DFT results

| Formula | Symmetry | Case | Functional | Remark | Result |
|---|---|---|---|---|---|
| C2 S1 Sc4 Se1(11-20) surface | P-6m2 | thickness t = 5.2 Å | r2SCAN | - | mean distance to the nearest neighbour 2.281 Å; distance between the film's outermost nuclei 4.495 Å; shortest distance between two atoms 2.127 Å |
| K1 O2 Rh1 | R-3m | - | r2SCAN | - | volume 12.6 Å³/atom |
| B4 Nb1 U1 | P6/mmm | - | r2SCAN | - | states at the Fermi level 0.37 per eV per atom |
| Sr2CaN | Immm | - | r2SCAN+rVV10 | - | resistivity times mean free path along worst axis 34.0 ×10⁻¹⁶ Ω m²; spin polarisation of current -18 % |
| Li1 O2 Ti1 | Pmmn | - | r2SCAN | - | largest atomic moment 0.47 μB; magnetisation 0.00 T; size of the spin polarisation at Fermi level 0.00 %; lead of parallel spins over the best other order -4 meV per magnetic atom |
| As5 Co5 Ta4 | I-4 | Si at the As position (Si_As), Wyckoff position 8g (0.09, 0.21, 0.75) | r2SCAN with HSE06 band edges | further charges may be stable | emission width at 300 K (electron capture at charge 0) 0.30 eV |
| palladinite (PdO) | - | absolute temperature 600 K | r2SCAN | - | lattice thermal conductivity 37 W/(m K); isotopically pure lattice thermal conductivity 40 W/(m K); lattice thermal conductivity in 100 nm grains 23 W/(m K); lattice thermal diffusivity 12 mm²/s; isochoric heat capacity 3.08 MJ/(m³ K); heat capacity weighted anharmonic linewidth percent of frequency 0.82 |
| Bi1 O3 Y1 | P-3m1 | - | r2SCAN | - | formation energy -2.53 eV/atom |
| MnCoCuGe2 | Pmma | - | r2SCAN | - | calculated band gap 0.00 eV |
| xenotime ErPO₄ | - | Er-site vacancy (V_Er) | HSE06 | 4f levels left out | transition level above valence band (-2/-3) 1.76 eV; transition level below conduction band (-2/-3) 6.33 eV |
| B6 Ba2 Mn1 O12 | R-3 | - | r2SCAN+U and HSE06 | - | strongest infrared line 1413 cm-1; strongest infrared line's intensity 6858 km/mol; total infrared intensity 16857 km/mol; highest polar longitudinal frequency 1531 cm-1 |
| Mg2 Pd2 Zn15 | R-3m | - | r2SCAN | - | quadrupole coupling size (Pd) 9.14 MHz; highest NQR line (Pd) 2.74 MHz |
| Ni3Pd3InSn | Pm | - | r2SCAN | - | density of states within about 0.4 eV of the Fermi level 0.908 states/eV per atom |
| Pa-3 CuS₂(100) on top of P-3m1 SrMg₂Bi₂(0001) | - | - | r2SCAN+rVV10 | this method failed a lab check: work of separation | work of separation 0.82 J/m² |
| Ca1 P2 Ru2 | I4/mmm | Sr at the Ca position (Sr_Ca), 1 of 5 replaced | HISS | - | density of states within about 0.4 eV of the Fermi level 0.193 states/eV per atom |
| CsRbFeCl4 | P-1 | - | r2SCAN+U+rVV10 | - | calculated band gap 2.94 eV |